Calculated properties

| Formula | Space group | Functional | Refractive index at long wavelengths | Electronic permittivity | Refractive index at 589 nm | Birefringence at long wavelengths | Birefringence at 589 nm | Onset of direct absorption at 1 per μm [eV] |
|---|---|---|---|---|---|---|---|---|
| CuAuAl2Te4 | Pmn21 | r2SCAN+rVV10 shifted to the HSE06 gap | 2.93 | 8.58 | 3.34 | 0.100 | 0.205 | 1.78 |